DFT-r2SCAN run on Cs2RbFe(CN)6 (space group P21/c) finished: T_Curie = 0.21 K, mean-field transition temperature TMF = 0.31 K, paramagnetic Curie temperature θp = 0.31 K, magnon bandwidth W = 0.25 meV
DFT-r2SCAN run on InZnY4 (space group P4/mmm) finished: CIELAB lightness L* = 75, a* = 2, CIE b* = 1, CIE 1976 a,b chroma = 2
r²SCAN+U run on CrIn2F5 (space group P-1) finished: in-plane conduction-band effective mass = 1.2 m_0, electron effective mass for density of states calculations = 1.6 m_0, effective density of states for electrons at T = 300 K = 5e+19 cm^-3, energy separation to the next conduction band of the same spin = 0.28 eV, absolute energy difference between the majority- and minority-spin conduction band edges = 0.70 eV, effective mass of holes = 0.68 m_0
DFT-r2SCAN run on Ni2HoSi2 (space group I4/mmm) finished: mean net atomic charge of Ho from Bader analysis = 1.65 e, mean net atomic charge of Ni from Bader analysis = -0.61 e, mean net atomic charge of Si from Bader analysis = -0.21 e
DFT-r2SCAN run on Sc2Ti3Sn4 (space group P21/c) finished: g(EF) = 0.51 per eV per atom
DFT-HSE06 run on Na3Mn2InS6 (space group P-1) finished: calculated energy gap = 1.61 eV
DFT-r2SCAN run on Ir2GaBa4O10 (space group Cmc21) finished: volume per atom = 14.8 Å³ per atom
DFT-HSE06 run on Mo2Nb (space group P-3m1) finished: heat of formation = -0.09 eV/atom
DFT-r2SCAN run on LuScO3 (space group Pnma) finished: elastic stiffness C44 = 79.9 GPa, elastic stiffness C55 = 88.0 GPa, elastic stiffness C66 = 104 GPa
r²SCAN with HSE06 band edges run on WLu2O6 (space group P2/c), Cl substitutional on O (Cl_{O}), Wyckoff site 4g, x = 0.35, y = 0.03, z = 0.07, growth conditions minimizing the defect's E_form (remark: further charges may be stable) finished: E_f(q = +1, EF = E_VBM) = -1.29 eV, E_f(q = 0, EF = E_VBM) = 2.56 eV, E_f(q = -1, EF = E_VBM) = 8.03 eV
r²SCAN+rVV10 shifted to the HSE06 gap run on ZrLiKCl6 (space group P-31c) finished: n(0) = 1.74, ε∞ = 3.02, optical constant n at 589 nm = 1.77, zero-frequency electronic birefringence Δn(0) = 0.005, birefringence Δn at 589 nm = 0.006, Abbe number Vd = 28
r²SCAN+rVV10 with HSE06 band edges run on LaBi3Se6 (space group P21/m), interstitial Se, in the growth that favours it most (remark: further charges may be stable) finished: formation energy (EF = Eg/2) = 1.53 eV
r²SCAN+U run on NbCoO4 (space group C2/m) finished: αV/3 at 200 K = 1.9 ppm/K, αV/3 at 300 K = 3.1 ppm/K, αV/3 at 400 K = 3.8 ppm/K, αV/3 at 500 K = 4.2 ppm/K, αV/3 at 700 K = 4.6 ppm/K, αV/3 at 1000 K = 4.9 ppm/K
DFT-r2SCAN run on Cs3Rb2NpO6 (space group C2/m), 237Np Mössbauer spectrum finished: isomer shift (IS) at the Np site relative to NpAl2 = -80 mm/s, signed quadrupole coupling constant (QCC) of Np = -11.91 mm/s, electric field gradient Vzz at Np = -6.09 ×10²¹ V/m², ηQ(Np) = 0.39
r²SCAN + spin-orbit coupling run on quaternary Heusler GaCoFeMn finished: Co orbital moment for magnetization along [1 −1 1] = 0.055 Bohr magnetons, Co orbital moment for magnetization along [110] = 0.056 Bohr magnetons
DFT-r2SCAN run on InAg2Ca2 (space group P4/mbm) finished: partial DOS of Ca 3d states at EF per eV and Ca atom = 0.44, partial DOS of Ag 4d states at EF per eV and Ag atom = 0.035, partial DOS of In 5s states at EF per eV and In atom = 0.038, partial DOS of In 5p states at EF per eV and In atom = 0.92
DFT-r2SCAN run on Zn3Cu2Pd2 (space group C2/m) finished: Re(ε) at 633 nm = -13, imaginary part of the dielectric constant at a wavelength of 633 nm = 10
DFT-r2SCAN run on Al3Ga2InSb6 (space group R3) finished: heat of formation = -0.23 eV/atom
DFT-r2SCAN run on 2H-tungsten disulphide (space group P63/mmc) finished: B0 = 44 GPa [experiment: bulk modulus 61 GPa]
DFT-r2SCAN run on Fe3Al2Si4 (space group Cmcm) finished: magnetic moment per atom = 0.00 μ_B/atom
DFT-r2SCAN run on Al9Ni3Ca2 (space group C2/c) finished: electric field gradient Vzz at Ca = -0.13 ×10²¹ V/m², ηQ(Ca) = 0.76, Ca quadrupolar coupling magnitude = 0.125 MHz, highest-frequency Ca NQR line = 0.025 MHz
r²SCAN+rVV10 run on Sr2Sn(Se4)(OH)6·6H2O (space group P-1) finished: calculated direct gap Eg^dir = 0.91 eV, calculated band gap with SOC = 0.80 eV
r²SCAN+rVV10 run on C15H11MnN12 (space group P-1) finished: E_VBM − E_VBM(opposite spin) = 0.96 eV, conduction band edge splitting ΔEc between spin channels = 0.28 eV
r²SCAN+rVV10 with HSE06 band edges run on RbBSe3 (space group P21/c), Sb substitutional on Se (Sb_{Se}), 4e site, x = 0.44, y = 0.68, z = 0.68, in the growth limit that most favours the defect finished: formation energy (EF = Eg/2) = 1.19 eV